At the DFT (r2SCAN) level, UCo2Zn20 (space group Fd-3m) shows a Fermi-level DOS including spin-orbit effects of 0.34 per eV per atom. At the DFT (r2SCAN) level, Cr3FeIr12 (space group P4/mmm) shows a Fermi-level DOS including spin-orbit effects of 0.81 per eV per atom and an E_coh with spin-orbit coupling of 5.94 eV per atom. At the DFT (r2SCAN) level, LaCeTh2N4 (space group P2/m) shows a Fermi-level DOS including spin-orbit effects of 0.41 per eV per atom. According to r2SCAN+rVV10, WMoTeSeS2 (space group P3m1) has a Fermi-level DOS including spin-orbit effects of 0.06 per eV per atom. According to DFT (r2SCAN), La2NiIr3As4 (space group P-4m2) has a Fermi-level DOS including spin-orbit effects of 0.53 per eV per atom. According to DFT (r2SCAN), Hf4InGaN2 (space group P-6m2) has a Fermi-level DOS including spin-orbit effects of 0.26 per eV per atom. According to r2SCAN+rVV10, IrPdBi6 (space group R-3) has a Fermi-level DOS including spin-orbit effects of 0.64 per eV per atom. According to DFT (r2SCAN), ScPtGa (space group P-62m) has a Fermi-level DOS including spin-orbit effects of 0.59 per eV per atom. According to DFT (r2SCAN), Mg6ZnSb (space group Amm2) has a Fermi-level DOS including spin-orbit effects of 0.30 per eV per atom. At the DFT (r2SCAN) level, In6GaSn2 (space group P-3m1) shows a Fermi-level DOS including spin-orbit effects of 0.56 per eV per atom. At the DFT (r2SCAN) level, ZrTa3Ga2 (space group Fmm2) shows a Fermi-level DOS including spin-orbit effects of 0.52 per eV per atom. At the r2SCAN+rVV10 level, Sr3InBi3 (space group Pnma) shows a Fermi-level DOS including spin-orbit effects of 0.06 per eV per atom. According to DFT (r2SCAN), Zr3Ir2Zn (space group P4/mmm) has a Fermi-level DOS including spin-orbit effects of 0.63 per eV per atom and an E_coh with spin-orbit coupling of 5.86 eV per atom. At the r2SCAN+rVV10 level, CsCdAmTe3 (space group Cmcm) shows a Fermi-level DOS including spin-orbit effects of 0.50 per eV per atom. At the DFT (r2SCAN) level, W5Mo7 (space group C2/m) shows a Fermi-level DOS including spin-orbit effects of 0.43 per eV per atom. At the DFT (r2SCAN) level, HfAl2Ge (space group I4/mmm) shows a Fermi-level DOS including spin-orbit effects of 0.35 per eV per atom.